First-principles data

crystal, space group, method, result
Li4Cr3Sn2V3O16, P1, r²SCAN+U, nearest-neighbour Li–O distance 1.80 Å; nearest-neighbour V–O distance 1.85 Å; nearest-neighbour Cr–O distance 1.96 Å; nearest-neighbour Sn–O distance 2.03 Å
Pt2InBi2, P21/m, r2SCAN, nearest-neighbour Pt–In distance 2.71 Å; nearest-neighbour Pt–Bi distance 2.74 Å
HfMn2Pd8, "C2/m, no. 12", r2SCAN, nearest-neighbour Mn–Pd distance 2.67 Å; nearest-neighbour Hf–Pd distance 2.75 Å
C10H4Cl5NO2S, "P-1, no. 2", r²SCAN+rVV10, nearest-neighbour C–H distance 1.08 Å; nearest-neighbour O–N distance 1.23 Å; NN C–C separation 1.34 Å; nearest-neighbour C–Cl distance 1.70 Å; nearest-neighbour C–S distance 1.73 Å